DFT results

compound, space group, theory, result
TiTlSn, "P21/m, no. 11", DFT-PBEsol, cell volume V (Z = 2) 140.1 Å³
LaYS2, "P4/mmm, no. 123", DFT (r2SCAN), unit-cell volume 93.76 Å³; number of formula units Z 1
CsLaS2, R-3m, r2SCAN50, "volume of the unit cell (hexagonal axes, Z = 3) 390.2 Å³; volume per atom 32.52 Å³"
Pb3Hg2S5, "C2/m, no. 12", DFT (LDA), volume of the unit cell (Z = 2) 458.4 Å³; volume per atom 22.92 Å³